DFT results

formula, symmetry, theory, unit-cell volume (Z = 2) [Å³]
Cd1 Ge1 Na2 S2 Se2, "C2, #5", vdW-DF3-opt1, 356.3